DFT results

At the r2SCAN+U level, KMgPuCl<sub>6</sub> (space group P-31c) shows a K-site V<sub>zz</sub> of -0.36 ×10²¹ V/m², a quadrupole asymmetry parameter for potassium of 0.24, a K NQCC (absolute value) of 0.525 MHz, a position of the highest-frequency peak in the potassium NQR spectrum of 0.265 MHz, a Mg-site V<sub>zz</sub> of -0.064 ×10²¹ V/m² and a quadrupole asymmetry parameter for magnesium of 0.45.

At the r2SCAN level, Pr<sub>2</sub>WC<sub>2</sub> (space group P4<sub>2</sub>/mnm) shows a W-site V<sub>zz</sub> of -20.8 ×10²¹ V/m² and a quadrupole asymmetry parameter for tungsten of 0.46.